formula & space group & method & conventional cell volume (3 atoms) [Å³] & volume per atom [Å³] \\
\hline
AlB2-type yttrium diboride & P6/mmm, #191 & WC & 35.66 & 11.89 \\